First-principles data

* orthorhombic Bi2O2S [Pnnm, No. 58]: r²SCAN conventional cell volume (10 atoms) 180.9 Å³
* orthorhombic Co4La2SiGeN2 [Amm2, No. 38]: r²SCAN conventional cell volume (20 atoms) 285.9 Å³, volume per atom 14.30 Å³
* trigonal Se [P3121]: r²SCAN conventional cell volume (3 atoms) 87.14 Å³
* tetragonal Al5As4Sb [I-4m2, No. 119]: GFN1-xTB (tight binding) conventional cell volume 447.9 Å³, number of formula units Z 2
* tetragonal NiRuSr2Si2 [P-4m2, No. 115]: r²SCAN conventional cell volume 144.3 Å³, number of atoms in the cell 6
* baddeleyite-type TiO2: revPBE conventional cell volume (Z = 4) 122.0 Å³
* monoclinic PbSrK2Br6 [P21/c, No. 14]: r²SCAN+rVV10 conventional cell volume 703.6 Å³, number of atoms in the cell 20
* trigonal Ga3InPAs3 [P3m1, No. 156]: GGA-PBEsol conventional cell volume 186.5 Å³, number of formula units Z 1
* monoclinic Ge4SeSTe2 [P2/m, No. 10]: GGA-PBEsol conventional cell volume (8 atoms) 183.1 Å³
* MnFe8Ni3 [Pmmm]: r²SCAN conventional cell volume (12 atoms) 140.6 Å³
* wurtzite ZnSe [P63mc, No. 186]: optB88-vdW conventional cell volume (Z = 2) 96.58 Å³
* monoclinic HfSe3 [P21/m, No. 11]: rev-vdW-DF2 conventional cell volume (8 atoms) 187.4 Å³, volume per atom 23.43 Å³
* LaTa2VO9 [P21]: r²SCAN conventional cell volume (Z = 2) 328.9 Å³
* Sc3ZnAl3Ge2 [P-62m]: AM05 conventional cell volume 155.3 Å³, number of formula units Z 1, volume per atom 17.26 Å³
* trigonal Ta4CN [P31m, No. 157]: GGA-PBEsol conventional cell volume (Z = 3) 239.6 Å³
* CdHg3Zn4Se8 [P3m1]: PET-OMat-S+D3(BJ) (machine-learned potential) conventional cell volume 413.9 Å³, number of atoms in the cell 16